Simulation summary

Calculations on VCr3 (space group Immm, #71) with r2SCAN meta-GGA yield a 3d-projected electron count per V site in the occupied bands of 3.9, a mean energy of the filled vanadium 3d states measured from the Fermi level of -1.44 eV, a 3d-projected electron count per Cr site in the occupied bands of 5.1 and a mean energy of the filled chromium 3d states measured from the Fermi level of -1.83 eV.

Calculations on Ca2Ti6O11N2 (space group Cm, #8) with r2SCAN meta-GGA yield a 3d-projected electron count per Ti site in the occupied bands of 2.0, a normalized first moment of the occupied Ti 3d projected density of states about the VBM of -3.66 eV, a 2p-projected electron count per O site in the occupied bands of 5.0, a normalized first moment of the occupied O 2p projected density of states about the VBM of -3.21 eV, a 2p-projected electron count per N site in the occupied bands of 4.1 and a normalized first moment of the occupied N 2p projected density of states about the VBM of -2.05 eV.

With r2SCAN+rVV10, we obtain for Ni5PdSe12 (space group C2/m, #12) a 3d-projected electron count per Ni site in the occupied bands of 8.6, a mean energy of the filled nickel 3d states measured from the Fermi level of -2.94 eV, a 4d-projected electron count per Pd site in the occupied bands of 8.7, a mean energy of the filled palladium 4d states measured from the Fermi level of -4.25 eV, a 4p-projected electron count per Se site in the occupied bands of 4.3 and a mean energy of the filled selenium 4p states measured from the Fermi level of -3.70 eV.

With r2SCAN meta-GGA, we obtain for Pt2CuAl (space group P4/mmm, #123) a 5d-projected electron count per Pt site in the occupied bands of 9.1, a mean energy of the filled platinum 5d states measured from the Fermi level of -3.77 eV, a 3d-projected electron count per Cu site in the occupied bands of 9.7, a mean energy of the filled copper 3d states measured from the Fermi level of -2.78 eV, a 3p-projected electron count per Al site in the occupied bands of 2.2 and a mean energy of the filled aluminum 3p states measured from the Fermi level of -5.09 eV.

With r2SCAN meta-GGA, we obtain for Li2TaNbIr2Al2 (space group P-4m2, #115) a 5d-projected electron count per Ta site in the occupied bands of 4.0, a normalized first moment of the occupied Ta 5d projected density of states about the VBM of -2.66 eV, a 4d-projected electron count per Nb site in the occupied bands of 4.3, a normalized first moment of the occupied Nb 4d projected density of states about the VBM of -2.56 eV, a 5d-projected electron count per Ir site in the occupied bands of 7.9 and a normalized first moment of the occupied Ir 5d projected density of states about the VBM of -3.57 eV.

Calculations on Ti3Te4Se2 (space group P3m1) with r2SCAN+rVV10 yield a 4p-projected electron count per Se site in the occupied bands of 4.5 and a mean energy of the filled selenium 4p states measured from the Fermi level of -3.44 eV.

Calculations on K4CdAs2 (space group R-3m, #166) with r2SCAN+rVV10 yield a 4p-projected electron count per As site in the occupied bands of 4.7 and a normalized first moment of the occupied As 4p projected density of states about the VBM of -0.75 eV.

With r2SCAN+U, we obtain for Cr(Se2O5)(HSeO3) (space group P21/c, #14) a 2p-projected electron count per O site in the occupied bands of 4.8 and a normalized first moment of the occupied O 2p projected density of states about the VBM of -3.27 eV.

Calculations on AuF3 (space group P6122, #178) with r2SCAN+rVV10 yield a 5d-projected electron count per Au site in the occupied bands of 8.7, a normalized first moment of the occupied Au 5d projected density of states about the VBM of -2.79 eV, a 2p-projected electron count per F site in the occupied bands of 5.5 and a normalized first moment of the occupied F 2p projected density of states about the VBM of -3.15 eV.

With r2SCAN+U, we obtain for GdFeO3-type BiMnO3 a 2p-projected electron count per O site in the occupied bands of 5.0 and a normalized first moment of the occupied O 2p projected density of states about the VBM of -3.71 eV.

With r2SCAN meta-GGA, we obtain for CaRhIn4 (space group Pmma) a 4d-projected electron count per Rh site in the occupied bands of 8.5, a mean energy of the filled rhodium 4d states measured from the Fermi level of -2.48 eV, a 5s-projected electron count per In site in the occupied bands of 1.1, a mean energy of the filled indium 5s states measured from the Fermi level of -5.70 eV, a 5p-projected electron count per In site in the occupied bands of 2.2 and a mean energy of the filled indium 5p states measured from the Fermi level of -3.05 eV.

With r2SCAN+rVV10, we obtain for C10H8CoN14 (space group C2/c, #15) a 3d-projected electron count per Co site in the occupied bands of 7.2, a normalized first moment of the occupied Co 3d projected density of states about the VBM of -1.91 eV, a 2p-projected electron count per C site in the occupied bands of 2.1, a normalized first moment of the occupied C 2p projected density of states about the VBM of -5.70 eV, a 2p-projected electron count per N site in the occupied bands of 3.4 and a normalized first moment of the occupied N 2p projected density of states about the VBM of -4.48 eV.

With r2SCAN+rVV10, we obtain for Y3SbSe6 (space group Cmc21, #36) a 4d-projected electron count per Y site in the occupied bands of 1.8, a 5s-projected electron count per Sb site in the occupied bands of 1.9, a normalized first moment of the occupied Sb 5s projected density of states about the VBM of -8.49 eV, a 5p-projected electron count per Sb site in the occupied bands of 2.4, a 4p-projected electron count per Se site in the occupied bands of 4.7 and a normalized first moment of the occupied Se 4p projected density of states about the VBM of -2.47 eV.

With r2SCAN meta-GGA, we obtain for Rh4Sb3As (space group Pm, #6) a 4s-projected electron count per As site in the occupied bands of 1.7, a mean energy of the filled arsenic 4s states measured from the Fermi level of -11.99 eV, a 4p-projected electron count per As site in the occupied bands of 3.4 and a mean energy of the filled arsenic 4p states measured from the Fermi level of -4.57 eV.

Calculations on RbAuI6 (space group P-1, #2) with r2SCAN+rVV10 yield a 4p-projected electron count per Rb site in the occupied bands of 6.0, a normalized first moment of the occupied Rb 4p projected density of states about the VBM of -10.29 eV, a 5d-projected electron count per Au site in the occupied bands of 9.4, a normalized first moment of the occupied Au 5d projected density of states about the VBM of -4.28 eV, a 5p-projected electron count per I site in the occupied bands of 5.2 and a normalized first moment of the occupied I 5p projected density of states about the VBM of -1.78 eV.

Calculations on ZrTi2Ni4As4 (space group Pm, #6) with r2SCAN meta-GGA yield a 4d-projected electron count per Zr site in the occupied bands of 3.2, a mean energy of the filled zirconium 4d states measured from the Fermi level of -3.09 eV, a 3d-projected electron count per Ti site in the occupied bands of 3.0, a mean energy of the filled titanium 3d states measured from the Fermi level of -2.36 eV, a 3d-projected electron count per Ni site in the occupied bands of 8.9 and a mean energy of the filled nickel 3d states measured from the Fermi level of -2.33 eV.